[r2SCAN] actinium ruthenium oxide (Ac₂RuO₅) [I4/m, No. 87]: number of electrons in occupied 6d states per Ac atom = 1.0, occupied Ac 6d band center relative to the valence band maximum = -2.74 eV, number of electrons in occupied 5f states per Ac atom = 0.4, occupied Ac 5f band center relative to the valence band maximum = -2.13 eV, number of electrons in occupied 4d states per Ru atom = 5.9, occupied Ru 4d band center relative to the valence band maximum = -4.33 eV
[r2SCAN] strontium platinum zinc germanide (Sr₂PtZn₄Ge₃) [P4̄m2, No. 115]: number of electrons in occupied 4p states per Ge atom = 4.0, germanium 4p band centre (filled states only, Fermi level at zero) = -2.80 eV